| Compound | Space group | Method | Result |
|---|---|---|---|
| Al2 Ca3 Ga3 | Cmcm | r²SCAN | unit-cell volume (32 atoms) 724.8 Å³ |
| CoBr2 | P-3m1 | MACE-MPA-0 (a learned potential that was trained on PBE), at its own relaxed structure and not DFT's | conventional cell volume (Z = 1) 79.50 Å³ |
| Dy1 P2 Pd2 | I4/mmm | r²SCAN | volume of the unit cell (Z = 2) 163.6 Å³ |
| CuGePSe | R3m | r²SCAN | unit cell volume (hexagonal axes) 244.1 Å³; number of atoms in the cell 12 |
| Li3MgB2C2 | P3m1 | r²SCAN | conventional cell volume (8 atoms) 81.12 Å³; volume per atom 10.14 Å³ |
| Li7 Rh1 | Fm-3m | PET-OMat-S (machine-learned potential) | cell volume V (Z = 4) 497.9 Å³; volume per atom 15.56 Å³ |
| Co3Si | P63/mmc | TM | cell volume (8 atoms) 81.05 Å³ |
| La2 Mg1 O6 Ti1 | P4/mmm | PBEsol | conventional cell volume (10 atoms) 118.0 Å³ |